## BiCm3Ru4O14 in C2
r2SCAN results
total magnetic moment: 0.00 μB per formula unit

## Cm5O4(SeO3)2Cl3 in C2/m, No. 12
r2SCAN results
total magnetic moment: 0.00 μB per formula unit